DFT results

Task: estimate the r2SCAN+D3(BJ) result for a 2D sheet of ZrS$_2$ (space group R$\bar{3}$m, no. 166) (1L).
Answer: cleavage energy E$_{cl}$ 0.31 J m⁻²

Task: estimate the r2SCAN+rVV10 with HSE06 band edges result for ZnSe(110) [F$\bar{4}$3m] on LaCuOSe(100) [P4/nmm], coincidence cell 2.
Answer: valence band offset (film relative to the substrate) -0.897 eV and conduction band offset (film relative to the substrate) -1.18 eV

Q: What does r2SCAN+rVV10 give for Cs$_3$KNa$_2$As$_2$ (space group P3m1, no. 156)?
A: The DOS effective mass m$_d$* of the conduction band is 0.19 m_e, the effective density of states in the conduction band at 300 K is 2e+18 per cm³, the gap to the next-higher conduction band is 1.65 eV, the m$_h$ is 4.1 m_e, the DOS effective mass m*$_{DOS}$ (holes) is 5.7 m_e and the effective density of states in the valence band at 300 K is 3.4e+20 per cm³.

Task: estimate the r2SCAN meta-GGA result for Bi$_2$CrO$_6$ (space group Aea2, no. 41).
Answer: static k value 72.2

Q: What does a dielectric-dependent hybrid + SOC give for the β-Ga$_2$O$_3$–β-(Al$_x$Ga$_{1-x}$)$_2$O$_3$ (x = 0.125) heterointerface, pseudomorphic on β-Ga$_2$O$_3$(010) (remark: this method failed a lab check: barrier for holes)?
A: The valence band offset (first layer relative to the second layer) is -0.022 eV.

Q: What does HSE06+D3(BJ) give for In$_4$TeSe$_2$S (space group Pm, no. 6)?
A: The calculated band-gap energy is 1.14 eV.

Task: estimate the r2SCAN meta-GGA result for Ba3SrAu4 (space group Im-3m).
Answer: σ$_{abs}$/V for a small spherical nanoparticle in water at λ = 400–700 nm 33 μm²/μm³ and σ$_{abs}$/V for a small spherical nanoparticle in water at λ = 700–1350 nm 14 μm²/μm³

Q: What does r2SCAN meta-GGA give for AcCmN$_2$ (space group R$\bar{3}$m, no. 166)?
A: The σ$_{abs}$/V for a small spherical nanoparticle in water at λ = 400–700 nm is 11 μm²/μm³ and the σ$_{abs}$/V for a small spherical nanoparticle in water at λ = 700–1350 nm is 5.9 μm²/μm³.

Q: What does N12 give for CaSbO$_3$ (space group R$\bar{3}$, no. 148) (remark: doubtful: it includes the strain energy of another functional's geometry)?
A: The E$_f$ is -1.97 eV atom⁻¹.

Task: estimate the GAM result for SnGe$_2$Si$_3$N$_8$ (space group Cc, no. 9).
Answer: calculated band-gap energy 2.96 eV

Q: What does HSE06 hybrid DFT give for interstitial Si in Si2ON2 (space group Cmc21)?
A: The emission FWHM at 300 K for hole capture in charge state 0 is 0.81 eV.

Q: What does r2SCAN meta-GGA give for Cs$_4$KMg$_3$F$_{12}$ (space group Im$\bar{3}$m, no. 229)?
A: The principal EFG component V$_{zz}$ at the Cs site is 4.93 ×10²¹ V/m², the cesium electric field gradient (EFG) asymmetry parameter is 0.00, the size of the Cs NMR quadrupolar coupling C$_Q$ is 0.409 MHz, the position of the highest-frequency peak in the cesium NQR spectrum is 0.088 MHz, the principal EFG component V$_{zz}$ at the K site is 0.00 ×10²¹ V/m² and the principal EFG component V$_{zz}$ at the Mg site is -3.95 ×10²¹ V/m².